Calculated properties

Compound & Symmetry & Case & Functional & Result \\
\hline
ScTlTe$_{2}$ & R3m, #160 & - & HSE06 & frequency of the lowest Γ-point optical mode (negative values denote imaginary frequencies) 43.10 1/cm \\
InGa3Se4Te2 & Cm & neutral Te vacancy (next to 1 Ga and 2 In), 30-atom cell & HSE06 & calculated widest gap in the density of states around E$_{F}$ 1.495 eV; calculated energy of the lowest unoccupied state relative to the highest occupied state 1.495 eV \\
TaI$_{2}$Br$_{2}$ & Immm, #71 & - & derived from AMSET without the carriers' screening of phonons (r²SCAN's bands fitted to HSE06's, with spin-orbit coupling), and from the phonons' Boltzmann equation (r²SCAN+rVV10) & maximum p-type thermoelectric figure of merit at 900 K (κ$_{L}$ scaled from 300 K) 0.344 \\
Zn$_{3}$Cu$_{13}$ & P-6m2, #187 & - & r2SCAN & interband ε$_{2}$ at 0.5 eV 38; interband ε$_{2}$ at 0.75 eV 17; interband ε$_{2}$ at 1 eV 12; interband ε$_{2}$ at 1.25 eV 30; interband ε$_{2}$ at 1.5 eV 18; interband ε$_{2}$ at 2 eV 7.2 \\